TaNbSi₂C₄ (P3m1, No. 156) (-4.5% biaxial (101̄0) strain at constant perpendicular cell length) was studied in HSE12s (remark: doubtful), where its electronic DOS in a window of about ±0.2 eV centered on the Fermi energy equals 0.257 states/eV per atom.

SrCa2MgPd (P4/mmm) was studied in DFT-r2SCAN, where its real part of the relative permittivity at 633 nm equals -8.2 and its absorptive part ε2 of the complex permittivity for 633 nm light equals 8.2.

Within DFT-r2SCAN, MgTi6S12 (C2/m) is found to have a (ρλ)_max (worst transport axis) of 144 ×10⁻¹⁶ Ω m².

LiCeOS (P4/nmm, No. 129) was studied in DFT-r2SCAN, where its E_f equals -2.67 eV atom⁻¹.

P63/mmc Ru(0001) on Cmcm AgCuS(001) was studied in r2SCAN+rVV10 (remark: this method failed a lab check: work of separation), where its ideal work of separation equals 2.83 J/m².

Within DFT-HSE06, Mg vacancy in MgCuAs (P4/nmm) is found to have an acceptor level (0/−1) above Ev of 0.00 eV, an acceptor level (0/−1) below Ec of 0.23 eV, a double acceptor level (−1/−2) above Ev of 0.02 eV and a double acceptor level (−1/−2) below Ec of 0.21 eV.

Within DFT-r2SCAN, NiPd₅ (R32, No. 155) is found to have an E_hull of 58 meV atom⁻¹, a cohesive energy of the solid of 4.15 eV atom⁻¹ and a crystallographic density Dx of 11.31 g cm⁻³.

Within DD-RSH-CAM+SOC, SnSTe (I2₁2₁2₁, No. 24) (-2% [100] uniaxial strain) is found to have a calculated band gap of 2.14 eV.